Computed values

[r2SCAN] Cu3 Mg2 Y2 in #12: absorption of a small sphere in water (400 to 700 nm) = 24 μm²/μm³, absorption of a small sphere in water (700 to 1350 nm) = 5.7 μm²/μm³
[r²SCAN+U+rVV10] Br4 Fe1 Li1 Tl1 in #82: hole mass (in the ab plane) = 1.4 m_e, hole mass (along c) = 0.80 m_e